The (010) surface of Ge$_{6}$TeSe$_{5}$ [Cm, #8] (film 17.8 angstroms in thickness) was studied in PBE0@PBE, where its surface ionization energy equals 5.38 eV.
SnRb$_{2}$Cl$_{2}$I$_{4}$ [C2/m, #12] was studied in r2SCAN (remark: without LO-TO splitting), where its top optical phonon equals 272 cm⁻¹.